{"compound": "C15 NaPt2", "space_group": "Fd-3m", "system": "(3 3 1) surface", "method": "DFT (r2SCAN)", "work function [eV]": 3.97}
{"compound": "CrB-type ZrAl", "space_group": "Cmcm", "system": "(0 2 1) surface, Al-terminated, with Zr beneath", "method": "DFT (r2SCAN)", "work function [eV]": 4.46}
{"compound": "Ti3WIr2", "space_group": "Cmmm", "system": "(130) surface, ending in half a plane of Ti over WIr2", "method": "DFT (r2SCAN)", "work function [eV]": 3.39}
{"compound": "YPdAu2", "space_group": "Pmmn", "system": "(0 1 0) surface, YPd-terminated, with 2 Au beneath", "method": "DFT (r2SCAN)", "work function [eV]": 2.91}